Computed values

r2SCAN with HSE06 band edges run on monoclinic Ca₂B₆O₁₁ (dicalcium hexaborate) (P2₁/c), V_B center, site 4e at 0.2 0.24 0.31, in the growth that favours it most (remark: further charges may be stable) finished: defect formation energy at the valence band maximum (q = +3) = 2.38 eV, defect formation energy at the valence band maximum (q = +2) = 2.42 eV, defect formation energy at the valence band maximum (q = +1) = 2.86 eV, defect formation energy at the valence band maximum (q = 0) = 4.77 eV, defect formation energy at the valence band maximum (q = -1) = 7.09 eV, defect formation energy at the valence band maximum (q = -2) = 10.08 eV
r2SCAN with HSE06 band edges run on monoclinic SrP₂ (P2₁/c), V_P center, site 4e at 0.43 0.6 0.28, in the growth that favours it most finished: defect formation energy at the valence band maximum (q = -1) = 1.83 eV
r2SCAN+rVV10 with HSE06 band edges run on wurtzite cadmium sulfide, P_S center, in the growth that favours it most (remark: further charges may be stable) finished: defect formation energy at the valence band maximum (q = +3) = 0.38 eV, defect formation energy at the valence band maximum (q = +2) = 0.80 eV, defect formation energy at the valence band maximum (q = +1) = 1.10 eV, defect formation energy at the valence band maximum (q = 0) = 1.41 eV, defect formation energy at the valence band maximum (q = -1) = 2.27 eV
r2SCAN+rVV10 with HSE06 band edges run on 1T-platinum disulfide, V_S center, in the growth that favours it most finished: defect formation energy at the valence band maximum (q = 0) = 1.80 eV, defect formation energy at the valence band maximum (q = -1) = 2.62 eV
r2SCAN with HSE06 band edges run on tetragonal ZnP₄ (zinc tetraphosphide) (P4₁2₁2), Hᵢ center, in the growth that favours it most finished: defect formation energy at the valence band maximum (q = +1) = 0.51 eV, defect formation energy at the valence band maximum (q = -1) = 2.70 eV
r2SCAN with HSE06 band edges run on antifluorite magnesium stannide (Fm3̄m), Liᵢ center, in the growth that favours it most finished: defect formation energy at the valence band maximum (q = +1) = 0.03 eV, defect formation energy at the valence band maximum (q = 0) = 0.23 eV
r2SCAN with HSE06 band edges run on wolframite-type ScNbO4 (P2/c), F on O's site, site 4g at 0.28 0.39 0.06, in the growth that favours it most (remark: further charges may be stable) finished: defect formation energy at the valence band maximum (q = +1) = -3.43 eV, defect formation energy at the valence band maximum (q = 0) = 0.86 eV, defect formation energy at the valence band maximum (q = -1) = 5.66 eV
r2SCAN with HSE06 band edges run on trigonal Cs₂HfF₆ (cesium hexafluorohafnate) (P3̄m1), S_F center, in the growth that favours it most (remark: further charges may be stable) finished: defect formation energy at the valence band maximum (q = +3) = -6.93 eV, defect formation energy at the valence band maximum (q = +2) = -4.11 eV, defect formation energy at the valence band maximum (q = +1) = -1.78 eV, defect formation energy at the valence band maximum (q = 0) = 1.96 eV, defect formation energy at the valence band maximum (q = -1) = 7.29 eV
r2SCAN with HSE06 band edges run on alpha-silver aluminate, Oᵢ center, in equilibrium with the phases into which the crystal would decompose (remark: further charges may be stable) finished: defect formation energy at the valence band maximum (q = 0) = 3.60 eV, defect formation energy at the valence band maximum (q = -1) = 5.88 eV, defect formation energy at the valence band maximum (q = -2) = 8.21 eV
r2SCAN with HSE06 band edges run on tetragonal Ag₆SiO₄(SeO₄) (I4₁/amd), C_O center, site 16h at 0 0.06 0.82, in equilibrium with the phases into which the crystal would decompose finished: defect formation energy at the valence band maximum (q = +2) = 9.48 eV, defect formation energy at the valence band maximum (q = 0) = 9.10 eV, defect formation energy at the valence band maximum (q = -1) = 10.19 eV
r2SCAN with HSE06 band edges run on tetragonal Mg₂CdZnO₄ (I4̄2m), In_Cd center, in the growth that favours it most (remark: further charges may be stable) finished: defect formation energy at the valence band maximum (q = +1) = -2.28 eV, defect formation energy at the valence band maximum (q = 0) = 0.64 eV
r2SCAN with HSE06 band edges run on monoclinic Ca₃Al₂N₄ (C2/c), Alᵢ center, in the growth that favours it most finished: defect formation energy at the valence band maximum (q = +3) = -2.38 eV, defect formation energy at the valence band maximum (q = 0) = 7.22 eV, defect formation energy at the valence band maximum (q = -1) = 10.93 eV
r2SCAN+rVV10 with HSE06 band edges run on tetragonal MgZnSn₂As₄ (I4̄), Fe_Sn center, site 2b at 0 0 0.5, in the growth that favours it most finished: defect formation energy at the valence band maximum (q = 0) = 1.75 eV, defect formation energy at the valence band maximum (q = -1) = 2.00 eV, defect formation energy at the valence band maximum (q = -2) = 3.17 eV
r2SCAN with HSE06 band edges run on cubic yttrium oxide (Ia3̄), Ga_Y center, site 8a at 0 0 0, in the growth that favours it most finished: defect formation energy at the valence band maximum (q = +3) = 0.01 eV, defect formation energy at the valence band maximum (q = +1) = 0.65 eV, defect formation energy at the valence band maximum (q = 0) = 1.56 eV, defect formation energy at the valence band maximum (q = -1) = 6.74 eV, defect formation energy at the valence band maximum (q = -2) = 10.93 eV
r2SCAN with HSE06 band edges run on BaTiO3 (C2221), F on O's site, site 4b at 0 0.52 0.25, in the growth that favours it most (remark: further charges may be stable) finished: defect formation energy at the valence band maximum (q = +1) = -3.60 eV
r2SCAN with HSE06 band edges run on Ba₅V₃O₁₂F apatite, Vac_O center, site 12i at 0.09 0.35 0.58, in the growth that favours it most (remark: further charges may be stable) finished: defect formation energy at the valence band maximum (q = +2) = -5.69 eV, defect formation energy at the valence band maximum (q = +1) = -2.85 eV, defect formation energy at the valence band maximum (q = 0) = 0.63 eV, defect formation energy at the valence band maximum (q = -2) = 12.17 eV
r2SCAN+rVV10 with HSE06 band edges run on monoclinic Al₂Te₅ (C2/m), I_Te center, site 4i at 0.41 0 0.12, in the growth that favours it most (remark: further charges may be stable) finished: defect formation energy at the valence band maximum (q = +1) = 0.27 eV, defect formation energy at the valence band maximum (q = -1) = 2.50 eV
r2SCAN with HSE06 band edges run on tetragonal RuIn₃ (P4₂/mnm), V_Ru center, in the growth that favours it most finished: defect formation energy at the valence band maximum (q = -2) = 1.74 eV
r2SCAN with HSE06 band edges run on MoN2 (P63/mmc), Mo vacancy, in equilibrium with the phases into which the crystal would decompose (remark: further charges may be stable) finished: defect formation energy at the valence band maximum (q = -1) = 5.88 eV, defect formation energy at the valence band maximum (q = -2) = 6.71 eV, defect formation energy at the valence band maximum (q = -3) = 7.86 eV, defect formation energy at the valence band maximum (q = -4) = 9.32 eV, defect formation energy at the valence band maximum (q = -5) = 11.77 eV
r2SCAN with HSE06 band edges run on orthorhombic Ti₃SnO₈ (Immm), V_O center, site 4i at 0 0 0.31, in the growth that favours it most (remark: further charges may be stable; By its imaginary polar vibration the perfect crystal would distort at 0 K, and these numbers are for the undistorted form) finished: defect formation energy at the valence band maximum (q = +2) = -3.93 eV, defect formation energy at the valence band maximum (q = +1) = -0.86 eV
r2SCAN with HSE06 band edges run on calcium magnesium metasilicate diopside, Si_Mg center, in the growth that favours it most (remark: further charges may be stable) finished: defect formation energy at the valence band maximum (q = +2) = -6.05 eV, defect formation energy at the valence band maximum (q = 0) = 4.48 eV
r2SCAN with HSE06 band edges run on Mg2VN3 (Cmc21), Mg on V's site, in the growth that favours it most finished: defect formation energy at the valence band maximum (q = +3) = 2.07 eV, defect formation energy at the valence band maximum (q = +2) = 2.36 eV, defect formation energy at the valence band maximum (q = 0) = 4.71 eV, defect formation energy at the valence band maximum (q = -1) = 6.20 eV, defect formation energy at the valence band maximum (q = -2) = 7.60 eV
r2SCAN+rVV10 with HSE06 band edges run on AgMg2InSe4 (I-42m), Se vacancy, in the growth that favours it most (remark: further charges may be stable) finished: defect formation energy at the valence band maximum (q = +2) = 0.82 eV, defect formation energy at the valence band maximum (q = 0) = 2.38 eV
r2SCAN+rVV10 with HSE06 band edges run on Cd2SeS (P3m1), Cd vacancy, site 1b at 1/3 2/3 0.48, in the growth that favours it most (remark: further charges may be stable) finished: defect formation energy at the valence band maximum (q = +4) = 2.35 eV, defect formation energy at the valence band maximum (q = +3) = 1.75 eV, defect formation energy at the valence band maximum (q = +2) = 1.54 eV, defect formation energy at the valence band maximum (q = 0) = 2.27 eV, defect formation energy at the valence band maximum (q = -1) = 2.61 eV, defect formation energy at the valence band maximum (q = -2) = 3.64 eV